## ordered Cd<sub>0.4</sub>Hg<sub>0.4</sub>Zn<sub>0.2</sub>S (010) (space group Cm), t<sub>film</sub> = 4.1 Å
PBEsol results
surface electron affinity: 4.03 eV

## ZrMnGe<sub>2</sub> (010) (space group Pbam)
r²SCAN results
surface energy: 1.54 J/m²

## rutile GeO<sub>2</sub>
HSE06 results
computed smallest direct gap: 3.820 eV
lab value: band gap 4.68 eV (rutile)

## SrLaNiTaO6 (space group Cm)
r²SCAN+U results
electron density of states mass: 6.5 m_e
effective density of conduction states at 300 K: 4.2e+20 per cm³
distance to the next conduction band of its spin: 0.01 eV
distance to the conduction bottom of the other spin: 0.02 eV
hole mass: 6.3 m_e
hole density of states mass: 6.3 m_e

## Ca<sub>2</sub>Ni<sub>3</sub>IrGa<sub>4</sub> (space group P-4m2)
r²SCAN results
width of hyperbolic range: 0.00 eV
mean interband ε2 from 800 to 2500 nm: 46

## Hf1 S2 Se2 Ta1 (space group C2/m, No. 12), two-dimensional (2D) nanosheet, 2 monolayers
LDA results
work function: 5.32 eV

## Cs3F2Br (space group P-3m1), -3% biaxial strain in the (10-10) plane
PET-OMat-S (machine-learned potential) results
energy relative to the unstrained cell: 5.168 meV/atom
mean in-plane stress, positive in tension: -0.788 GPa

## CsPb<sub>3</sub>Br<sub>7</sub> (space group C2/m)
r²SCAN shifted to the HSE06 gap with spin–orbit coupling results
refractive index at 589 nm (at 30° from c): 2.37
refractive index at 589 nm (at 44° from a): 2.40
refractive index at 589 nm (along b): 2.61

## La<sub>2</sub>Y<sub>2</sub>PtCu<sub>3</sub> (space group Pmm2), ordered, space group Pmm2, 50% unlike pairs
PBEsol results
density of states within about 0.4 eV of the Fermi level: 0.865 states/eV per atom
energy relative to the Pmm2 order with 75% unlike pairs: -2.289 meV/atom

## GaNbO2 (space group P21)
r²SCAN results
volume: 14.4 Å³ per atom

## Sr<sub>2</sub>CuGaO<sub>3</sub>S (space group P4/nmm), self-trapped hole (STH)
r²SCAN results
remark: no self-trapped carrier was found
trapping energy: 0.00 eV

## SnAgGe (space group F-43m)
LDA results
lowest optical phonon at the zone centre (negative if imaginary): 100.4 cm⁻¹

## (H5O2)2(SO4) (space group P-421c)
r²SCAN+rVV10 results
computed band gap: 6.17 eV

## Ti<sub>6</sub>IrAs<sub>2</sub> (space group P-62m)
r²SCAN results
resistivity times mean free path along worst axis: 44.6 ×10⁻¹⁶ Ω m²

## LaY<sub>2</sub>O<sub>4</sub> (space group Cmcm), lattice fixed to that of LaSc<sub>2</sub>O<sub>4</sub>
PBEsol results
bulk modulus: 278 GPa

## Na<sub>2</sub>CdThS<sub>4</sub> (space group P2/m)
r²SCAN shifted to the HSE06 gap results
refractive index at long wavelengths: 2.30
electronic permittivity: 5.28
refractive index at 589 nm: 2.42
birefringence at long wavelengths: 0.127
birefringence at 589 nm: 0.156
Abbe number: 14

## Li<sub>5</sub>La<sub>5</sub>Si<sub>4</sub>N<sub>12</sub> (space group P-4b2)
r²SCAN results
volume: 13.1 Å³ per atom

## YV<sub>2</sub>O<sub>5</sub> (space group P2<sub>1</sub>/c)
r²SCAN+U results
bulk modulus: 173 GPa

## Pb<sub>16</sub>Ti<sub>15</sub>RuO<sub>48</sub> (space group I4mm)
r²SCAN results
remark: the magnetic order is undecided
net moment: 0.03 μB per atom

## Hg<sub>3</sub>AsS<sub>4</sub>Cl (space group P6<sub>3</sub>mc)
r²SCAN shifted to the HSE06 gap results
refractive index at long wavelengths: 2.54
electronic permittivity: 6.43
refractive index at 589 nm: 2.76
birefringence at long wavelengths: 0.340
birefringence at 589 nm: 0.446
onset of direct absorption at 1 per μm: 2.75 eV

## Na<sub>2</sub>Sm<sub>2</sub>Ti<sub>3</sub>O<sub>10</sub> (space group I4/mmm)
r²SCAN results
field gradient Vzz (Na): -0.63 ×10²¹ V/m²
field gradient's asymmetry (Na): 0.00
quadrupole coupling size (Na): 1.59 MHz
highest NQR line (Na): 0.795 MHz

## ZrTe<sub>2</sub>(0001) [P-3m1]/Mg(0001) [P6<sub>3</sub>/mmc] interface
r²SCAN+rVV10 results
work of separation: 0.628 J/m²
shortest distance across: 2.87 Å
contact potential: 1.12 eV

## Zr<sub>3</sub>Ni<sub>4</sub>Ge<sub>4</sub> (space group Immm)
HSE06 with spin–orbit coupling results
undoped carriers of each sign (300 K): 6.4e+20 per cm³
undoped carriers of each sign (600 K): 8e+20 per cm³
undoped carriers of each sign (900 K): 1e+21 per cm³

## BaMgZn2F8 (space group P-1)
r²SCAN results
mean Bader basin volume (Ba): 25.4 Å³
mean Bader basin volume (Mg): 4.6 Å³
mean Bader basin volume (Zn): 10.3 Å³
mean Bader basin volume (F): 14.7 Å³

## tetragonal SiS2 (space group I-42d)
HSE06+BSE results
refractive index at 589 nm with excitons: 2.495

## zinc-blende BP, Ge<sub>B</sub> center
HSE06 results
remark: further charges may be stable
transition level above valence band (+1/0): 1.91 eV
transition level below conduction band (+1/0): 0.06 eV

## Li<sub>3</sub>ReO<sub>4</sub> (space group I-42m), pressure: 10 GPa
HSE06 results
computed smallest direct gap: 1.755 eV

## HfZr3O8 (space group P1), interstitial O
r²SCAN with HSE06 band edges results
unpaired electrons (charge +2): 0.00
unpaired electrons (charge +1): 1
unpaired electrons (charge 0): 0.00
unpaired electrons (charge -2): 0.00

## MoVS<sub>2</sub>Se<sub>2</sub> (space group P-6m2)
PBEsol results
net moment: 0.13 μB per atom

## Ru<sub>2</sub>ZnSb (space group Fm-3m)
r²SCAN results
plasma frequency: 6.15 eV
rms Fermi velocity: 8.50 ×10⁵ m/s
resistivity times mean free path: 11.2 ×10⁻¹⁶ Ω m²

## Mo<sub>3</sub>Te<sub>2</sub>Se<sub>4</sub> (space group P3m1)
r²SCAN with spin–orbit coupling results
valence spin splitting: 200 meV
conduction spin splitting: 11 meV

## Pb<sub>3</sub>MgZnTe<sub>5</sub> (space group R3m)
r²SCAN results
lowest optical phonon at the zone centre (negative if imaginary): 18.21 cm⁻¹